Simulation summary

Ga substituting for Zn in ZnInSn (space group F-43m) (1 in 8) was studied in HISS, where its mean density of states in a window of roughly ±0.4 eV centred on E_F equals 0.386 states/eV per atom.

Within optB86b-vdW, trigonal SnPdTi6 (space group #147) is found to have a mean density of states in a window of roughly ±0.4 eV centred on E_F of 1.214 states/eV per atom.

orthorhombic Al5Co6W (space group #65) was studied in DFT-r2SCAN, where its mean W Bader volume equals 15.1 Å³, its mean Co Bader volume equals 16.8 Å³ and its mean Al Bader volume equals 5.4 Å³.

Within DFT-r2SCAN, orthorhombic RhCe (space group #63) is found to have a mean Ce Bader volume of 20.1 Å³ and a mean Rh Bader volume of 23.2 Å³.